Calculated properties

Calculations on orthorhombic InSc₂Zn in No. 63 with PBEsol yield a volume of the conventional unit cell of 318.1 Å³, a number of atoms in the cell of 16 and a volume per atom of 19.88 Å³.
With MS0, we obtain for tetragonal GaPtMg in No. 107 a volume of the conventional unit cell of 93.10 Å³ and a number of formula units Z of 2.
With r²SCANh, we obtain for pyrochlore lutetium dititanate a volume of the conventional unit cell (88 atoms) of 994.4 Å³.
With LDA, we obtain for zinc-blende gallium monophosphide in No. 216 a volume of the conventional unit cell of 157.0 Å³ and a number of atoms in the cell of 8.